Compound; Space group; Method; top-to-bottom frequency ratio of the lowest-lying gap in the PBEsol phonon spectrum (1 when there is no gap); Phonon zero-point energy (ZPE) with the PBEsol functional [meV per atom]; S_vib (298 K, PBEsol) [J/(mol K)]; Constant-volume heat capacity at 298 K (PBEsol, harmonic approximation) [J/(mol K)]
SrS3; P-421m; PBEsol, harmonic; 1.69; 36.5; 128.0; 90.8